At the DFT (PBEsol) level, PbCdSTe [P3m1, trigonal] shows a calculated bandgap energy of 0.63 eV.

At the r2SCAN+U level, Na2BaCrO4 [I-42m, tetragonal] shows a modulus of the barium nuclear quadrupole coupling e²Qq/h of 37.0 MHz, a maximum barium nuclear quadrupole resonance (NQR) frequency of 18.5 MHz, a Vzz(Cr) of 1.43 ×10²¹ V/m², an electric field gradient asymmetry η at the chromium nucleus of 0.00, a modulus of the chromium nuclear quadrupole coupling e²Qq/h of 5.19 MHz and a maximum chromium nuclear quadrupole resonance (NQR) frequency of 2.59 MHz.

According to r2SCAN+rVV10, Y6CTe3Se2 [C2/m, monoclinic] has an elastic tensor component C11 of 137 GPa, an elastic tensor component C12 of 38.9 GPa, an elastic tensor component C13 of 53.9 GPa, an elastic tensor component C22 of 136 GPa, an elastic tensor component C23 of 52.6 GPa and an elastic tensor component C33 of 128 GPa.

According to r2SCAN+rVV10, the Y2SiO5(001)/Pt(001) interface has a metal–substrate distance of 2.11 angstrom.

According to r2SCAN shifted to the HSE06 gap, rubidium hexafluoroplumbate [P-3m1, trigonal] has a refractive index at 589 nm (E ⊥ c) of 1.54 and a refractive index along the c axis at 589 nm of 1.52.

At the r2SCAN+rVV10 level, CaAl2Cl8 [I41/acd, tetragonal] shows an E above hull of 9 meV per atom, an energy of cohesion of 3.94 eV/atom and a theoretical density of 2.03 g/cc.

At the r2SCAN+rVV10 with HSE06 band edges level, an Al-on-Sb antisite defect in wurtzite aluminum antimonide (in the growth limit that most favours this defect) (remark: further charges may be stable) shows a formation energy ΔEf with the Fermi level at the center of the bandgap of 2.00 eV.

According to r2SCAN+SOC, LaAu2SbAs [P4/nmm] has a density of electronic states g(E) within roughly 0.2 eV on either side of the Fermi level of 0.306 states/eV per atom.